Compound; Space group; Theory; Energy above the convex hull [meV per atom]; Cohesive energy per atom [eV per atom]; Mass per unit volume [g cm⁻³]
C₆H₆Br₂Cl₂CuN₄; C2/c; r2SCAN+rVV10; 232; 4.40; 2.44